Computed values

compound, symmetry, system, theory, remark, result
AgAuSn8, C222, -, BEEF-vdW, -, density of states within about 0.2 eV of the Fermi energy 0.466 states/eV per atom
Ca2 Fe1 O6 Zr1, "Fm-3m, no. 225", -, r2SCAN+rVV10, "doubtful: the run may have ended in a false, metastable or unconverged electronic or spin state", density of states within about 0.2 eV of the Fermi energy 0.393 states/eV per atom; spin polarisation near the Fermi level -99.98 %; largest single-site spin moment (m_max) 1.782 μ_B
Ga3 La1 Zn1, -, "thin (100)-oriented layer, about 9 Å thick, with In for the outermost Ga", GGA-PBEsol, doubtful, density of states within about 0.2 eV of the Fermi energy 0.380 states/eV per atom
Co1 Cu2 N1 Pd1, "P4/mmm, no. 123", -, r²SCAN, -, density of states within about 0.2 eV of the Fermi energy 0.337 states/eV per atom; spin polarisation near the Fermi level -61.46 %; largest single-site spin moment (m_max) 1.646 μ_B
Hf2NbSi2Ge, Cmmm, on the lattice of Hf2VSi2Ge, r2SCAN+SOC, doubtful, density of states within about 0.2 eV of the Fermi energy 0.420 states/eV per atom
Ti4PdAg, Cmmm, -, LDA, -, density of states within about 0.2 eV of the Fermi energy 0.624 states/eV per atom
Cu2 In1 Sn1, "Amm2, no. 38", -, rVV10, -, density of states within about 0.2 eV of the Fermi energy 0.310 states/eV per atom; Fermi velocity averaged over the Fermi surface 11.43 10⁵ m/s
Y2C, P-3m1, -, GGA-PBEsol, -, "density of states within about 0.2 eV of the Fermi energy 0.992 states/eV per atom; Fermi velocity averaged over the Fermi surface 2.299 10⁵ m/s; orientationally averaged unscreened plasma frequency 2.873 eV; ħω_p,ab 3.139 eV; intraband plasma energy for polarisation parallel to the c axis 2.252 eV; (ρλ)_avg over directions 16.40 10⁻¹⁶ Ω m²"
Hg1 Ir3 V2, "P4/mmm, no. 123", -, GGA-PBEsol, -, density of states within about 0.2 eV of the Fermi energy 0.927 states/eV per atom
Co7 Rh1, "P-6m2, no. 187", +2.4% biaxial strain in the (11-20) plane, r²SCAN, -, density of states within about 0.2 eV of the Fermi energy 0.828 states/eV per atom; spin polarisation near the Fermi level -66.60 %; largest single-site spin moment (m_max) 1.966 μ_B; strain energy 13.08 meV per atom; average in-plane stress (tensile positive) 7.913 GPa
Pb2FeBiO6, Fm-3m, -, PBEsol+SOC, -, density of states within about 0.2 eV of the Fermi energy 0.185 states/eV per atom; largest single-site spin moment (m_max) 3.505 μ_B; maximum on-site orbital magnetic moment (absolute value) 0.031 μ_B
TaNb2Au3, P4/mmm, -, vdW-DF-cx, -, density of states within about 0.2 eV of the Fermi energy 0.791 states/eV per atom
eta-Ti3N2, R-3m, at 20 GPa, HSE12, -, density of states within about 0.2 eV of the Fermi energy 0.205 states/eV per atom
Ti2TaAl5, Pmmm, -, vdW-DF-cx, -, density of states within about 0.2 eV of the Fermi energy 0.411 states/eV per atom
Ag1 La2 O6 Pd1, "R-3, no. 148", on the lattice of La2PdCuO6, SOGGA, -, density of states within about 0.2 eV of the Fermi energy 0.488 states/eV per atom
Hf2 Se3 Te3 Zr1, "P3m1, no. 156", on the lattice of Hf2TiSe3Te3, HSE06+D3(BJ), -, density of states within about 0.2 eV of the Fermi energy 0.129 states/eV per atom
Bi1 Ca2 O6 Pb1, "R3, no. 146", -1.5% biaxial strain in the (10-10) plane, MVS, -, density of states within about 0.2 eV of the Fermi energy 0.189 states/eV per atom
Ca3 La4, -, "thin (101)-oriented layer, about 11 Å thick ({771} on the underlying cubic axes)", GGA-PBEsol, -, density of states within about 0.2 eV of the Fermi energy 1.506 states/eV per atom
Al2 As1 Ga2 Sb3, "P3m1, no. 156", -, SCAN+rVV10, -, density of states within about 0.2 eV of the Fermi energy 0.031 states/eV per atom
Au1 Cu3 Zn4, "P4/mmm, no. 123", +4.5% shear strain between [100] and [001], TM, -, density of states within about 0.2 eV of the Fermi energy 0.258 states/eV per atom
Au8 Ni1, "I4/mmm, no. 139", -, SG4, -, density of states within about 0.2 eV of the Fermi energy 0.400 states/eV per atom
Cu1 Mo3, "P2/m, no. 10", -, GGA-PBEsol, -, density of states within about 0.2 eV of the Fermi energy 0.773 states/eV per atom; Fermi velocity averaged over the Fermi surface 4.029 10⁵ m/s; G_Hill 77.12 GPa; Young's modulus E in the Hill approximation 209.4 GPa; ν_VRH 0.358; longitudinal sound speed in the polycrystalline material 5.885 km s⁻¹
Au2 Ir2 Ni1, "R-3m, no. 166", on the lattice of Ir2Cu2Ni, optB88-vdW, -, density of states within about 0.2 eV of the Fermi energy 0.834 states/eV per atom
Ca3ScNSb2, Immm, -0.5% uniaxial strain along [010], GGA-PBEsol, -, density of states within about 0.2 eV of the Fermi energy 0.034 states/eV per atom; strain energy 0.262 meV per atom; axial stress under uniaxial loading (tensile positive) -0.645 GPa